Computed values

Crystal	Symmetry	Method	Result
GaZr<sub>6</sub>N<sub>4</sub> (gallium zirconium nitride)	Cmcm	r2SCAN meta-GGA	average QTAIM atomic volume of Ga 24.0 Å3; average QTAIM atomic volume of Zr 13.7 Å3; average QTAIM atomic volume of N 12.8 Å3
Ag1 Ca2 Ge2 Si1	Fmmm	r2SCAN meta-GGA	average QTAIM atomic volume of Ca 14.6 Å3; average QTAIM atomic volume of Ag 25.9 Å3; average QTAIM atomic volume of Ge 26.9 Å3; average QTAIM atomic volume of Si 24.8 Å3
SrLaCuRuO6	Pc	r2SCAN+U	average QTAIM atomic volume of Sr 15.4 Å3; average QTAIM atomic volume of La 17.6 Å3; average QTAIM atomic volume of Cu 8.6 Å3; average QTAIM atomic volume of Ru 9.6 Å3; average QTAIM atomic volume of O 12.0 Å3
Pr<sub>3</sub>ReO<sub>8</sub> (praseodymium rhenium oxide)	P2<sub>1</sub>/c	r2SCAN meta-GGA	average QTAIM atomic volume of Pr 16.7 Å3; average QTAIM atomic volume of Re 8.6 Å3; average QTAIM atomic volume of O 13.2 Å3
orthorhombic CaBi<sub>2</sub>Ta<sub>2</sub>O<sub>9</sub>	-	r2SCAN meta-GGA	average QTAIM atomic volume of Ca 11.1 Å3; average QTAIM atomic volume of Bi 19.0 Å3; average QTAIM atomic volume of Ta 9.1 Å3; average QTAIM atomic volume of O 13.3 Å3
HfIr2	C2/m	r2SCAN meta-GGA	average QTAIM atomic volume of Hf 11.5 Å3; average QTAIM atomic volume of Ir 18.3 Å3
SrPd<sub>4</sub>Ge (strontium palladium germanide)	C2/m	r2SCAN meta-GGA	average QTAIM atomic volume of Sr 18.3 Å3; average QTAIM atomic volume of Pd 20.0 Å3; average QTAIM atomic volume of Ge 15.9 Å3
YCo4Ga	P6/mmm	r2SCAN meta-GGA	average QTAIM atomic volume of Y 14.6 Å3; average QTAIM atomic volume of Co 13.9 Å3; average QTAIM atomic volume of Ga 16.0 Å3
Ru-Pt-Ga compound RuPtGa<sub>2</sub>	P4/mmm	r2SCAN meta-GGA	average QTAIM atomic volume of Ru 16.1 Å3; average QTAIM atomic volume of Pt 18.7 Å3; average QTAIM atomic volume of Ga 10.6 Å3
V-Cu-Au compound VCuAu<sub>2</sub>	P4/mmm	r2SCAN meta-GGA	average QTAIM atomic volume of V 11.0 Å3; average QTAIM atomic volume of Cu 11.2 Å3; average QTAIM atomic volume of Au 19.4 Å3
La-Mg-Rh compound La<sub>3</sub>MgRh	C2/m	r2SCAN meta-GGA	average QTAIM atomic volume of La 29.5 Å3; average QTAIM atomic volume of Mg 33.1 Å3; average QTAIM atomic volume of Rh 28.8 Å3
FrBiSe<sub>2</sub> (francium bismuth selenide)	R-3m	r2SCAN+rVV10	average QTAIM atomic volume of Fr 41.1 Å3; average QTAIM atomic volume of Bi 24.4 Å3; average QTAIM atomic volume of Se 35.9 Å3
LiIn2S3Br	R-3m	r2SCAN meta-GGA	average QTAIM atomic volume of Li 3.9 Å3; average QTAIM atomic volume of In 15.5 Å3; average QTAIM atomic volume of S 30.7 Å3; average QTAIM atomic volume of Br 34.6 Å3
Ni-Pt-Cu compound Ni<sub>2</sub>Pt<sub>3</sub>Cu	P4/mmm	r2SCAN meta-GGA	average QTAIM atomic volume of Ni 9.8 Å3; average QTAIM atomic volume of Pt 16.6 Å3; average QTAIM atomic volume of Cu 10.2 Å3
SrTe<sub>2</sub> (strontium telluride)	Pnma	r2SCAN+rVV10	average QTAIM atomic volume of Sr 19.8 Å3; average QTAIM atomic volume of Te 39.5 Å3
Hf3NiRhAuAl3	P-6	r2SCAN meta-GGA	average QTAIM atomic volume of Hf 14.0 Å3; average QTAIM atomic volume of Ni 24.8 Å3; average QTAIM atomic volume of Rh 25.7 Å3; average QTAIM atomic volume of Au 28.7 Å3; average QTAIM atomic volume of Al 10.0 Å3